DFT results

RbFeCr₂O₈ [Pnma, no. 62] was studied in r2SCAN+U, where its incompressibility equals 34 GPa. SrCa₂MgBr₈ [P2/m, no. 10] was studied in r2SCAN+rVV10 shifted to the HSE06 gap, where its threshold energy for direct absorption of 1 per micrometer equals 5.43 eV, its calculated absorption onset energy minus bandgap equals 0.12 eV, its threshold energy for direct absorption of 10 per micrometer equals 6.25 eV, its linear absorption coefficient (direct transitions, 589 nm) equals 0.00 per μm and its theoretical maximum power conversion efficiency of a 0.5 μm thick solar cell from direct absorption equals 0.0 %. Within DFT-PBEsol, NaBVO₄ [I4̄, no. 82] is found to have a volume of 12.2 Å3/atom. Within DFT-HSE06, B₄P₂AsSb [P4̄m2, no. 115] is found to have a calculated minimum vertical band gap of 1.480 eV, an orientationally averaged effective hole mass (harmonic average) of 0.248 m0, a Voigt–Reuss–Hill shear modulus of 137.4 GPa, an isotropic Young's modulus in the Voigt–Reuss–Hill (VRH) scheme of 314.5 GPa, an elastic constant C11 of 347.4 GPa and an elastic constant C12 of 21.77 GPa.